DFT results

| Crystal | Functional | Areal energy density of the interface [J m-2] |
|---|---|---|
| NbNi3 on Si(001) | DFT (r2SCAN) | 0.00 |